DFT results

[r2SCAN] spinel ZnSc2S4: fully quasi-harmonic mean linear thermal expansivity at T = 300 K computed with r2SCAN = 8.8 ×10⁻⁶ K⁻¹, fraction of the positive contribution to thermal expansion canceled by modes with negative Grüneisen parameters at 300 K (r2SCAN) = 3 %